First-principles data

| formula | symmetry | functional | remark | result |
|---|---|---|---|---|
| ScZrN2 | R-3m | r²SCAN | - | volume of the unit cell (hexagonal axes, Z = 3) 140.4 Å³ |
| Zn2OSe | Pna21 | r2SCAN+rVV10 | - | unit-cell volume 259.8 Å³; number of formula units Z 4 |
| TaFe$_6$Si$_6$ | Cmmm, #65 | GGA-PBE | doubtful | volume of the conventional unit cell 316.9 Å³; number of formula units Z 2 |
| Sr$_2$PtZn$_3$Ga$_4$ | P$\bar{4}$m2, #115 | r²SCAN | - | unit cell volume 200.8 Å³; number of formula units Z 1 |
| Li$_3$UN$_3$ | P$\bar{3}$1m, #162 | HSE | - | unit-cell volume (14 atoms) 159.5 Å³; volume per atom 11.39 Å³ |
| Mg2Zn2SSe2Te | Amm2 | HSE | - | unit-cell volume 405.4 Å³; number of atoms in the cell 16 |
| TaW$_2$Ge$_2$Si$_4$ | Cm, #8 | MACE-MPA-0 (machine-learned potential) | - | unit cell volume 257.7 Å³; number of atoms in the cell 18 |
| Rb$_2$ScSe$_3$ | Cmcm, #63 | r2SCAN+rVV10 | - | unit-cell volume 777.1 Å³; number of atoms in the cell 24 |
| RbAlF$_4$ | P4/mbm, #127 | r²SCAN | - | volume of the conventional unit cell (12 atoms) 163.8 Å³ |
| Cd$_4$Bi$_2$O | I4/mmm, #139 | MACE-MPA-0 (machine-learned potential) | - | conventional cell volume 338.1 Å³; number of formula units Z 2 |
| LaAuO$_3$ | P2$_1$/m, #11 | GGA-PBEsol | - | unit cell volume 154.4 Å³; number of atoms in the cell 10 |
| CuHgInTe$_3$ | Cm, #8 | r²SCAN | - | volume of the unit cell (Z = 2) 383.7 Å³ |
| Cs$_4$SnGeICl$_{11}$ | Cm, #8 | r2SCAN+D3(BJ)-ATM | - | unit cell volume 1146 Å³; number of formula units Z 2 |
| ordered ZnTe$_{0.2}$Se$_{0.8}$ | I$\bar{4}$, #82 | r2SCAN+rVV10 | - | unit cell volume 469.8 Å³; number of atoms in the cell 20; volume per atom 23.49 Å³ |
| Ta4N3 | I4/mmm | GGA-PBEsol | - | unit cell volume 162.6 Å³; number of formula units Z 2 |
| SnGe$_3$ | R3m, #160 | PET-OMat-S (machine-learned potential) | - | cell volume (hexagonal axes) 325.0 Å³; number of formula units Z 3 |
| Bi$_2$PS | R$\bar{3}$m, #166 | HSE | - | volume of the conventional unit cell (hexagonal axes, 12 atoms) 294.8 Å³ |
| ordered Mg$_{0.8}$Hg$_{0.2}$S$_{0.4}$Te$_{0.6}$ | Cm, #8 | GGA-PBEsol | - | volume of the conventional unit cell (20 atoms) 579.0 Å³; volume per atom 28.95 Å³ |
| Y$_2$Sc$_2$InN$_5$ | Cm, #8 | PET-OMat-S (machine-learned potential) | - | unit cell volume (Z = 2) 263.5 Å³ |
| cubic perovskite SrZrO$_3$ | - | GGA-PBEsol | - | unit cell volume 70.15 Å³; number of formula units Z 1; volume per atom 14.03 Å³ |
| La$_2$Ge$_2$Se | R$\bar{3}$m, #166 | GGA-PBEsol | - | conventional cell volume (hexagonal axes) 374.7 Å³; number of atoms in the cell 15 |
| Pt$_2$Cu$_3$Al$_3$ | P$\bar{6}$m2, #187 | LDA | - | unit-cell volume 114.3 Å³; number of atoms in the cell 8; volume per atom 14.29 Å³ |
| Li2HfZr3N6 | Cm | GGA-PBEsol | doubtful: it relaxed to a cell whose proportions differ from the given one's by over 8% | cell volume 277.5 Å³; number of formula units Z 2; volume per atom 11.56 Å³ |
| Pd$_2$ZrGa | Fm$\bar{3}$m, #225 | LDA | - | conventional cell volume 251.8 Å³; number of atoms in the cell 16 |
| Nd$_2$FeO$_4$ | I4/mmm, #139 | GGA-PBE | - | conventional cell volume 181.5 Å³; number of formula units Z 2 |
| Ca$_2$Y$_2$ZnN$_4$ | I4/mmm, #139 | r2SCAN+rVV10 | - | cell volume V 271.3 Å³; number of formula units Z 2 |
| Ag$_2$Hg | P6/mmm, #191 | PBE+D3(BJ) | - | unit cell volume (Z = 1) 56.29 Å³ |
| BaPd$_2$Ga | R$\bar{3}$m, #166 | MACE-MPA-0 (machine-learned potential) | - | unit cell volume (hexagonal axes, Z = 3) 291.1 Å³ |
| ordered Al$_{0.5}$In$_{0.5}$OCl | Pmm2, #25 | SevenNet-0+D3(BJ) (machine-learned potential) | - | unit cell volume (6 atoms) 105.6 Å³ |
| In$_3$Se$_2$S | Cm, #8 | PET-OMAD-S+D3(BJ) (machine-learned potential) | - | volume of the conventional unit cell (24 atoms) 633.1 Å³ |
| CuSnO2 | P4mm | PBE+D3 | - | conventional cell volume (Z = 1) 63.95 Å³; volume per atom 15.99 Å³ |
| YCoSi | P4/nmm, #129 | r²SCAN | - | cell volume V (Z = 2) 105.2 Å³ |